DFT results

Q: What does r²SCAN give for orthorhombic WMg3N4 in Pmn21?
A: The band edge's slope at 300 K (valence edge at a fixed lattice) is 0.31 meV/K, the band edge's zero point shift (valence edge at a fixed lattice) is 186 meV and the band edge's shift at 300 K (valence edge at a fixed lattice) is 240 meV.

Q: What does r²SCAN give for tetragonal Li6WN4 (lithium nitridotungstate) in P42/nmc?
A: The band edge's slope at 300 K (conduction edge at a fixed lattice) is -0.24 meV/K, the band edge's zero point shift (conduction edge at a fixed lattice) is -236 meV and the band edge's shift at 300 K (conduction edge at a fixed lattice) is -267 meV.

Task: estimate the r²SCAN result for YBi(PO4)2 in I-4m2.
Answer: band edge's slope at 300 K (valence edge at a fixed lattice) 0.33 meV/K, band edge's zero point shift (valence edge at a fixed lattice) 261 meV and band edge's shift at 300 K (valence edge at a fixed lattice) 313 meV

Task: estimate the r²SCAN result for monoclinic PdNdKO3 in C2/m.
Answer: band edge's slope at 300 K (valence edge at a fixed lattice) 0.16 meV/K, band edge's zero point shift (valence edge at a fixed lattice) 178 meV and band edge's shift at 300 K (valence edge at a fixed lattice) 203 meV